Simulation summary

With r2SCAN+rVV10, we obtain for a P4_2/mnm TiO2(100)/Pnma Sr2Sn(001) stack a W_sep of 1.30 J m⁻², a shortest distance across the interface of 2.34 Å and an interface dipole of 2.79 eV.
Calculations on a Pm-3m NbRh3(100)/Fm-3m CdF2(111) stack, fit 3 with r2SCAN+rVV10 (remark: this method failed a lab check: work of separation) yield a W_sep of 1.58 J m⁻².
Calculations on Cu(001) on Ni2Si(101) (Co2Si structure) with r2SCAN+rVV10 yield a W_sep of 3.31 J m⁻², a W_ad (capped at 2γ_metal) of 3.31 J m⁻², a Young–Dupré contact angle of 50 ° and an interfacial separation of 1.53 Å.
With r2SCAN+rVV10, we obtain for Fd-3m Ge(110) on F-43m InP(110) a W_sep of 1.95 J m⁻², a minimum film–substrate interatomic distance of 2.36 Å and an interface dipole of 0.13 eV.
With r2SCAN+rVV10, we obtain for a Fd-3m ZrW2(110)/Pnma GdAlO3(001) stack (remark: this method failed a lab check: work of separation) a W_sep of 2.68 J m⁻².
Calculations on Pa-3 CuS2(110) on Ama2 Sr2SnS4(010) with r2SCAN+rVV10 (remark: this method failed a lab check: work of separation) yield a W_sep of 0.75 J m⁻².
With r2SCAN+rVV10, we obtain for Co(0001)/MoO3(100) (remark: this method failed its lab check) a W_sep of 1.03 J m⁻², a W_ad (capped at 2γ_metal) of 1.03 J m⁻² and a Young–Dupré contact angle of 127 °.
Calculations on an I-42m Ag2BaGeS4(001)/Pm-3m BaSnO3(100) stack with r2SCAN+rVV10 yield a W_sep of 0.810 J m⁻², a shortest distance across the interface of 2.33 Å and an interface dipole of 1.31 eV.
With r2SCAN+rVV10, we obtain for a P-4m2 InGaSb2(112) [zincblende (110)]/R-3m Cs2O(0001) stack a W_sep of 0.306 J m⁻², a shortest distance across the interface of 3.82 Å and an interface dipole of 2.19 eV.
With r2SCAN+rVV10, we obtain for an I4/mmm BaO2(110)/P-62m SrAs(10-10) stack a W_sep of 0.78 J m⁻², a shortest distance across the interface of 2.49 Å and an interface dipole of -1.78 eV.
With r2SCAN+rVV10, we obtain for a P4/ncc Sr3SiO5(110)/Cmc2_1 Zn2PN3(100) stack a W_sep of 1.22 J m⁻², a shortest distance across the interface of 1.92 Å and an interface dipole of -2.11 eV.
Calculations on a Cmcm ScGe2(010)/Pnma CuSbS2(001) stack with r2SCAN+rVV10 (remark: this method failed a lab check: work of separation) yield a W_sep of 1.41 J m⁻².
Calculations on an I4/mmm TiH2(112)/C2/m Ga2O3(100) stack with r2SCAN+rVV10 (remark: this method failed a lab check: work of separation) yield a W_sep of 1.58 J m⁻².
Calculations on an I4/mmm Cs2HgO2(001)/Fm-3m Mg2Ge(110) stack with r2SCAN+rVV10 yield a W_sep of 0.231 J m⁻², a shortest distance across the interface of 3.77 Å and an interface dipole of -0.905 eV.
Calculations on a Pm-3m BaMoO3(110)/F-43m CdTe(110) stack with r2SCAN+rVV10 (remark: this method failed a lab check: work of separation) yield a W_sep of 0.62 J m⁻².
With r2SCAN+rVV10, we obtain for a Fm-3m Co2FeSi(100)/P4/nmm ZrSiSe(001) stack a W_sep of 1.83 J m⁻², a shortest distance across the interface of 2.26 Å and a V_CPD of -0.63 eV.
Calculations on I4/mcm TiSb2(112) on Fm-3m Rh(111) with r2SCAN+rVV10 yield a W_sep of 3.29 J m⁻², a shortest distance across the interface of 2.55 Å and a V_CPD of -0.727 eV.
With r2SCAN+rVV10, we obtain for a Pnma SrGd2O4(001)/Pnma P2O5(100) stack a W_sep of 0.249 J m⁻², a shortest distance across the interface of 2.56 Å and an interface dipole of 0.535 eV.
With r2SCAN+rVV10, we obtain for a Fm-3m GeTe(110)/I-42d CuInS2(101) stack a W_sep of 0.539 J m⁻², a shortest distance across the interface of 2.42 Å and an interface dipole of -0.630 eV.
With r2SCAN+rVV10, we obtain for a Fm-3m Al(100)/P4_2/mnm FeGa3(001) stack (remark: this method failed a lab check: work of separation) a W_sep of 2.20 J m⁻².
With r2SCAN+rVV10, we obtain for In(101)/LaOBr(001) (remark: this method failed a lab check: a work of adhesion's change between two substrates) a W_sep of 0.27 J m⁻², a W_ad (capped at 2γ_metal) of 0.27 J m⁻² and a Young–Dupré contact angle of 118 °.
With r2SCAN+rVV10, we obtain for Re(0001)/tetragonal zirconia-type ZrO2(101) (remark: this method failed a lab check: a work of adhesion's change between two substrates) a W_sep of 1.55 J m⁻², a W_ad (capped at 2γ_metal) of 1.55 J m⁻² and a Young–Dupré contact angle of 121 °.
Calculations on Fm-3m PbTe(111) on Fm-3m Na2S(111) with r2SCAN+rVV10 yield a W_sep of 0.425 J m⁻², a shortest distance across the interface of 3.11 Å and an interface dipole of 0.997 eV.
With r2SCAN+rVV10, we obtain for a Fm-3m NaCl(100)/Amm2 BaTiO3(100) stack a W_sep of 1.13 J m⁻², a shortest distance across the interface of 2.50 Å and an interface dipole of -0.0809 eV.